With r2SCAN, we obtain for Mo3HoB7 (Pnma) an energy above the convex hull of 0.0 meV/atom, a total DOS at the Fermi energy of 0.24 per eV per atom, a band-structure Sommerfeld coefficient γ_band of 6.2 mJ/(mol K²) and a mass density of 8.05 g/cm³.
With r2SCAN, we obtain for Fe6MnB2 (Immm) an energy above the convex hull of 148 meV/atom, a cohesive energy per atom of 4.88 eV atom⁻¹, a total DOS at the Fermi energy of 0.51 per eV per atom, a band-structure Sommerfeld coefficient γ_band of 10.80 mJ/(mol K²) and a mass density of 7.32 g/cm³.
With r2SCAN, we obtain for CdMg3Se4 (P-43m) a mean linear thermal expansivity at room temperature of 5.401 10⁻⁶/K, a mean Gruneisen parameter ⟨γ⟩ (300 K) of 0.573, a Cp (300 K) of 186.16 J/(mol K) and an entropy (298.15 K) of 277.36 J/(mol K).
With r2SCAN, we obtain for Cu3PtSr2Ge4 (P-4m2) an energy above the convex hull of 45 meV/atom, a cohesive energy per atom of 4.12 eV atom⁻¹, a total DOS at the Fermi energy of 0.44 per eV per atom, a band-structure Sommerfeld coefficient γ_band of 10.4 mJ/(mol K²), a mass density of 7.54 g/cm³ and an energy of formation including the spin-orbit interaction of -0.469 eV atom⁻¹.
With r2SCAN, we obtain for Tm2ReC2 (Pnma) (remark: 4f levels left out) an energy above the convex hull of 0.0 meV/atom, a total DOS at the Fermi energy of 0.35 per eV per atom, a band-structure Sommerfeld coefficient γ_band of 4.10 mJ/(mol K²), a mass density of 11.55 g/cm³ and an energy of formation including the spin-orbit interaction of -0.605 eV atom⁻¹.
With r2SCAN, we obtain for Al2Nb3Hf3 (Pmmm) an energy above the convex hull of 52 meV/atom, a cohesive energy per atom of 5.91 eV atom⁻¹, a total DOS at the Fermi energy of 0.98 per eV per atom, a band-structure Sommerfeld coefficient γ_band of 18.48 mJ/(mol K²), a mass density of 9.59 g/cm³ and an energy of formation including the spin-orbit interaction of -0.222 eV atom⁻¹.
With r2SCAN, we obtain for VCrMnS4 (Cm) an isochoric molar heat capacity at 50 K of 24.5 J/(mol K), an isochoric molar heat capacity at 100 K of 78.4 J/(mol K), an isochoric molar heat capacity at 200 K of 136.5 J/(mol K), an isochoric molar heat capacity at 298 K of 155.4 J/(mol K), an isochoric molar heat capacity at 600 K of 169.4 J/(mol K) and an isochoric molar heat capacity at 1000 K of 172.9 J/(mol K).
Calculations on InTi3O (Cmcm) with PBEsol+DMFT yield a Sommerfeld constant of 9.705 mJ/(mol K²).
Calculations on PtPdTa2 (Cmmm) with r2SCAN yield an energy above the convex hull of 59 meV/atom, a cohesive energy per atom of 6.92 eV atom⁻¹, a total DOS at the Fermi energy of 0.63 per eV per atom, a band-structure Sommerfeld coefficient γ_band of 5.96 mJ/(mol K²), a mass density of 17.12 g/cm³ and an energy of formation including the spin-orbit interaction of -0.491 eV atom⁻¹.
Calculations on Cu2V4CN (P-3m1) with PBEsol+DMFT yield a Sommerfeld constant of 19.464 mJ/(mol K²).
Calculations on TiRu2NiAlSi (I4mm) with PBEsol+DMFT yield a Sommerfeld constant of 4.506 mJ/(mol K²).
Calculations on Zn5Ag4La2 (Fmmm) with r2SCAN yield an energy above the convex hull of 37 meV/atom, a cohesive energy per atom of 2.69 eV atom⁻¹, a total DOS at the Fermi energy of 0.45 per eV per atom, a band-structure Sommerfeld coefficient γ_band of 11.7 mJ/(mol K²) and a mass density of 7.72 g/cm³.